formula & symmetry & case & functional & result \\
\hline
Sr$_2$GaTaO$_6$ & No. 87 & Li substituting for Sr & r2SCAN with HSE06 band edges & number of unpaired spins in charge state +1 0.00; number of unpaired spins in charge state 0 1; number of unpaired spins in charge state -1 0.00 \\
wurtzite ZnSe & - & Co substituting for Zn & r2SCAN with HSE06 band edges & number of unpaired spins in charge state 0 3; number of unpaired spins in charge state -1 2 \\